Simulation summary

formula; symmetry; functional; upper limit on the depth of the polar energy well [meV atom⁻¹]; energy difference ΔE (non-polar reference minus polar structure) [meV atom⁻¹]
BaCu2F8; C2; r2SCAN; -5.4; 217